Calculated properties

* trigonal CdHgMgS₃ in P3m1, No. 156: PET-OMAD-S+D3(BJ) (machine-learned potential) unit cell volume 140.7 Å³, number of atoms in the cell 6
* CuNi2O3 in Ama2: r2SCAN+U cell volume 225.4 Å³, number of atoms in the cell 24
* L10 RhV: r2SCAN+SOC conventional cell volume 26.80 Å³, number of atoms in the cell 2, volume per atom 13.40 Å³
* tetragonal AgTiZr₂ in P4₂/mmc, No. 131: EAM (force field) volume of the conventional unit cell 166.6 Å³, number of atoms in the cell 8, volume per atom 20.82 Å³
* cubic CoTe₄Zn₃ in P4̄3m, No. 215: r2SCAN+rVV10 unit cell volume 221.0 Å³, number of formula units Z 1, volume per atom 27.62 Å³
* tetragonal Ga₂IrZn in P4₂/mnm, No. 136: PBE cell volume V (16 atoms) 289.3 Å³
* antiperovskite Sc3InC in Pm-3m: LDA unit cell volume 88.47 Å³, number of atoms in the cell 5
* hexagonal ReS₂Se₂V in P6̄m2, No. 187: LDA (remark: doubtful) cell volume 104.8 Å³, number of atoms in the cell 6, volume per atom 17.47 Å³
* monoclinic CdF₈Sb₂ in C2/c, No. 15: optB86b-vdW conventional cell volume (Z = 4) 649.9 Å³
* monoclinic Co₂NiSe₄: SevenNet-l3i5 (machine-learned potential) volume of the unit cell 231.3 Å³, number of formula units Z 2
* trigonal I₂SeY₂ in P3̄m1, No. 164: r2SCAN+rVV10 cell volume V 156.4 Å³, number of atoms in the cell 5
* Sr3VMnO8 in R3m: PBEsol cell volume V (hexagonal axes, Z = 3) 533.7 Å³
* hexagonal InTe in P6̄m2, No. 187: LDA cell volume 274.0 Å³, number of atoms in the cell 8
* orthorhombic CO₃₂Sc₇V₇Zr in Fmm2, No. 42: HSE06 conventional cell volume 2185 Å³, number of atoms in the cell 192
* monoclinic Hg₄Se₃Te₃Zn₂ in Pm, No. 6: Stillinger-Weber (force field) unit-cell volume 346.5 Å³, number of formula units Z 1
* cubic Tc₂VW in Fm3̄m, No. 225: r2SCAN unit cell volume (16 atoms) 230.7 Å³